Q: What does r2SCAN+rVV10 give for LaIrIn2Te in P4/mmm?
A: The E above hull is 95 meV per atom, the cohesive energy (E_coh) is 4.75 eV per atom, the electronic DOS g(EF) is 0.19 per eV per atom, the bare electronic specific heat coefficient γ is 2.25 mJ/(mol K²), the volumetric mass density is 7.97 g/cm3 and the spin-orbit-corrected formation energy per atom is -0.817 eV per atom.

Q: What does r2SCAN meta-GGA give for RhPdPtCu in P4mm?
A: The E above hull is 45 meV per atom, the cohesive energy (E_coh) is 4.83 eV per atom, the electronic DOS g(EF) is 0.60 per eV per atom, the bare electronic specific heat coefficient γ is 5.68 mJ/(mol K²), the volumetric mass density is 13.88 g/cm3 and the spin-orbit-corrected formation energy per atom is -0.048 eV per atom.

Q: What does r2SCAN meta-GGA give for Ti2FeNi in Fm-3m?
A: The E above hull is 49 meV per atom, the cohesive energy (E_coh) is 4.94 eV per atom, the electronic DOS g(EF) is 1.13 per eV per atom, the bare electronic specific heat coefficient γ is 10.64 mJ/(mol K²) and the volumetric mass density is 6.54 g/cm3.

Q: What does r2SCAN meta-GGA give for ScPd8Bi2 in Immm?
A: The E above hull is 31 meV per atom, the cohesive energy (E_coh) is 4.21 eV per atom, the electronic DOS g(EF) is 0.33 per eV per atom, the bare electronic specific heat coefficient γ is 8.6 mJ/(mol K²), the volumetric mass density is 11.24 g/cm3 and the spin-orbit-corrected formation energy per atom is -0.418 eV per atom.

Q: What does r2SCAN meta-GGA give for Cr3Mn2N in P41?
A: The E above hull is 141 meV per atom, the cohesive energy (E_coh) is 3.76 eV per atom, the electronic DOS g(EF) is 0.34 per eV per atom, the bare electronic specific heat coefficient γ is 4.80 mJ/(mol K²) and the volumetric mass density is 6.44 g/cm3.

Task: estimate the r2SCAN meta-GGA result for Nb4SnC2Te in P-6m2.
Answer: E above hull 100 meV per atom, cohesive energy (E_coh) 6.27 eV per atom, electronic DOS g(EF) 0.50 per eV per atom, bare electronic specific heat coefficient γ 9.36 mJ/(mol K²), volumetric mass density 8.22 g/cm3 and spin-orbit-corrected formation energy per atom -0.458 eV per atom

Q: What does r2SCAN+rVV10 give for Sr5AuAs2O in Cmc21?
A: The E above hull is 109 meV per atom, the cohesive energy (E_coh) is 4.03 eV per atom, the electronic DOS g(EF) is 0.32 per eV per atom, the bare electronic specific heat coefficient γ is 6.66 mJ/(mol K²), the volumetric mass density is 5.40 g/cm3 and the spin-orbit-corrected formation energy per atom is -1.530 eV per atom.

Q: What does r2SCAN meta-GGA give for MgIrAs in Pnma?
A: The E above hull is 92 meV per atom, the cohesive energy (E_coh) is 4.37 eV per atom, the electronic DOS g(EF) is 0.32 per eV per atom, the bare electronic specific heat coefficient γ is 2.28 mJ/(mol K²), the volumetric mass density is 9.84 g/cm3 and the spin-orbit-corrected formation energy per atom is -0.458 eV per atom.